Crystal & Space group & Theory & Result \\
\hline
beta′-MgAg & - & DFT (r2SCAN) & volume of the conventional unit cell (Z = 1) 35.94 Å³ \\
Pt$_2$AgB & P2$_1$/m & DFT (r2SCAN) & volume of the conventional unit cell 110.8 Å³; number of atoms in the cell 8 \\
Lu3Ga2B3O12 & Ia-3d & PBE0 & volume of the conventional unit cell 1490 Å³; number of atoms in the cell 160; volume per atom 9.310 Å³ \\
D023 HfAl$_3$ & - & DFT (PBEsol) & volume of the conventional unit cell (Z = 4) 268.0 Å³ \\